DFT results

| Formula | Symmetry | Case | Theory | Remark | Result |
|---|---|---|---|---|---|
| In2SY2 | R-3m | - | PBEsol | without LO-TO splitting | top optical phonon 329 cm⁻¹ |
| KAlTe2 | P42/m | - | M08-SO | - | theoretical smallest direct gap 4.894 eV |
| AlH5Sr | Pbcm | electron transport | HSE06 with spin–orbit coupling | - | highest power factor over relaxation time (300 K) 4.6 ×10¹⁰ W/(m K² s); highest power factor over relaxation time (600 K) 13 ×10¹⁰ W/(m K² s) |
| Al4CuNa2Si2 | I4/mmm | - | r2SCAN | - | volume 18.8 Å³ per atom |
| C10H16N2S2 | C2/c | - | r²SCAN+rVV10 | - | elastic constant (C44) 5.3 GPa; elastic constant (C55) 9.2 GPa; elastic constant (C66) 6.6 GPa; elastic constant (C15) 0.6 GPa; elastic constant (C25) 3.9 GPa; elastic constant (C35) -0.9 GPa |
| CaIn2O4 | Fd-3m | Ni(In) | r²SCAN with HSE06 band edges | - | zero phonon line (hole capture at charge 0) 1.84 eV; relaxation energy (hole capture at charge 0) 0.97 eV; mean phonon energy (hole capture at charge 0) 48 meV; lower bound on the Huang Rhys factor (hole capture at charge 0) 20.1; classical barrier to nonradiative capture (hole capture at charge 0) 0.20 eV; emission peak if radiative (hole capture at charge 0) 0.87 eV |
| Nb3Ru4Ti | I4/mmm | at the lattice parameters of Nb3Ru4Cu | HSE06 | - | density of states within about 0.2 eV of the Fermi level 0.854 states/eV per atom |
| Ba3Fe2O9W | P63mc | - | r²SCAN+U | - | electron density of states mass 3.2 m_e; effective density of conduction states at 300 K 1.4e+20 per cm³; distance to the next conduction band of its spin 0.09 eV; hole mass 5.1 m_e; hole density of states mass 6.0 m_e; effective density of valence states at 300 K 3.7e+20 per cm³ |